Task: estimate the r2SCAN+rVV10 result for titanium yttrium oxide glass (Ti0.64Y0.36O1.82) (remark: a learned potential made the glass).
Answer: electronic contribution to the dielectric constant 4.87 and static relative permittivity 23.8